* C14H20CoCuN4O12 (P-1), (-111) surface, ending in H over H and O: r²SCAN+rVV10 outward relaxation of surface H atoms relative to the slab center 0.09 Å
* NaRb₂AsCl₆ (I4/m): r²SCAN+rVV10 cell volume per atom 27.2 A^3/atom